Calculated properties

Crystal & Symmetry & Functional & Result \\
\hline
HfRhIrAl & F-43m & DFT (r2SCAN) & plasma frequency 4.58 eV; rms Fermi velocity 4.34 ×10⁵ m/s; resistivity times mean free path 11.3 ×10⁻¹⁶ Ω m²; spin polarisation of current 20 % \\
Rh$_{2}$PtZn$_{3}$ & P-3m1 & DFT (r2SCAN) & plasma frequency 6.03 eV; rms Fermi velocity 7.58 ×10⁵ m/s; resistivity times mean free path 11.1 ×10⁻¹⁶ Ω m²; lowest plasma frequency 5.55 eV; highest plasma frequency 6.25 eV; resistivity times mean free path along best axis 10.4 ×10⁻¹⁶ Ω m² \\
AgSeO3 & P21/m & r²SCAN+rVV10 & plasma frequency 3.06 eV; rms Fermi velocity 3.83 ×10⁵ m/s; resistivity times mean free path 24.1 ×10⁻¹⁶ Ω m²; lowest plasma frequency 0.38 eV; highest plasma frequency 5.20 eV; resistivity times mean free path along best axis 8.47 ×10⁻¹⁶ Ω m² \\
V$_{11}$Ru & Immm & DFT (r2SCAN) & plasma frequency 5.88 eV; rms Fermi velocity 3.72 ×10⁵ m/s; resistivity times mean free path 5.73 ×10⁻¹⁶ Ω m²; lowest plasma frequency 5.03 eV; highest plasma frequency 6.67 eV; resistivity times mean free path along best axis 4.57 ×10⁻¹⁶ Ω m² \\
Y$_{6}$RhAu$_{5}$ & Immm & DFT (r2SCAN) & plasma frequency 4.66 eV; rms Fermi velocity 5.47 ×10⁵ m/s; resistivity times mean free path 13.4 ×10⁻¹⁶ Ω m²; lowest plasma frequency 4.12 eV; highest plasma frequency 5.16 eV; resistivity times mean free path along best axis 11.3 ×10⁻¹⁶ Ω m² \\